Computed values

Formula, Symmetry, System, Functional, Remark, Result
olivine-type Mg2SiS4, -, "sulfur vacancy, 8d site (0.17, 0.52, 0.25)", r2SCAN with HSE06 band edges, further charges may be stable, zero-phonon line (ZPL) for electron capture at q = +1 2.30 eV; mean phonon energy ħω for electron capture at q = +1 40 meV
CdAl2GeN4, No. 121, in the ZnAl2GeN4 lattice, r2SCANh, -, calculated min. direct gap 3.768 eV
MgRh6As4, P-6m2, -, DFT (r2SCAN), -, electric field gradient Vzz at Mg 0.04 ×10²¹ V/m²; quadrupole asymmetry parameter for magnesium 0.00; abs(CQ) for Mg 0.211 MHz; Mg NQR frequency ν_NQR (highest line) 0.063 MHz
WTe2/MoSi2N4 van der Waals heterostructure, -, -, r2SCAN+rVV10, -, Eb 19.04 meV/Å^2; interlayer distance d 3.621 angstrom; interfacial dipole 0.132 eV
BaCeAgTe2Se, Cmcm, -, r2SCAN+rVV10, -, electric field gradient Vzz at Te 15.0 ×10²¹ V/m²; quadrupole asymmetry parameter for tellurium 0.07; electric field gradient Vzz at Se 10.7 ×10²¹ V/m²; quadrupole asymmetry parameter for selenium 0.96
Rb2Sn(OH)6, R-3, -, r2SCAN+rVV10, -, volume per atom 11.0 Å3/atom
amorphous As48Te52, -, -, r2SCAN+rVV10, a learned potential made the glass, "constant-volume specific heat (harmonic approximation, 500 K) 0.241 J/(g K); constant-volume specific heat (harmonic approximation, 600 K) 0.242 J/(g K)"
CdSb2, No. 98, -, DFT (LDA), doubtful: it includes the strain energy of another functional's geometry, formation energy 0.06 eV per atom
MgZrPd2Bi2, No. 122, at 300 kelvin, DFT (r2SCAN), "metallic, and in good metals electrons carry most of the heat; the lattice part leaves out scattering by electrons, so may be too high", lattice thermal conductivity along the a axis within a single 100 nm grain 2.7 W/(m K); intragranular κ_lat along the b axis (grain size 100 nm) 2.7 W/(m K); κL along c in a single 100 nm grain 2.6 W/(m K)
YSCl, Pmmn, -, r2SCAN+rVV10, -, E above hull 13 meV atom⁻¹; E_coh 5.46 eV per atom; mass per unit volume 3.27 g/cm³
corundum-type Mg4Ta2O9, P-3c1, -, "HSE06, corrected for spin-orbit coupling", -, calculated VBM–CBM gap 5.97 eV
Y4Rh2Pt, No. 166, -, DFT (r2SCAN), -, stiffness coefficient c11 141 GPa; stiffness coefficient c12 67.8 GPa; stiffness coefficient c13 74.4 GPa; stiffness coefficient c33 120 GPa; stiffness coefficient c44 52.6 GPa; stiffness coefficient c14 17.9 GPa
Tl2TiSi3O9, No. 176, -, DFT (r2SCAN), -, E above hull 0.0 meV atom⁻¹; E_coh 5.90 eV per atom; mass per unit volume 5.58 g/cm³; ΔEf with SOC -2.651 eV per atom
MgZr6Rh5, No. 71, -, DFT (r2SCAN), -, unscreened Drude plasma frequency ħω_p 3.22 eV; smallest principal Drude plasma energy ħω_p 2.83 eV; lowest plasmon excitation energy 12.70 eV; plasmonic quality factor −ε1/ε2 at 633 nm 0.20; opaque-surface solar absorptance α_sol 40 %; visible light transmittance of a 10 nm film 32 %
MgLaNi2P2, No. 164, -1.5% (11-20) biaxial strain, DFT (r2SCAN), -, volume per atom 15.7 Å3/atom
TlCrAsO6, No. 5, -, DFT (r2SCAN), -, electron effective mass m* along a direction tilted 6° from the reciprocal axis a* 1.0 mₑ; electron effective mass at 6° from the c axis 2.5 mₑ; effective electron mass in the b direction 9.9 mₑ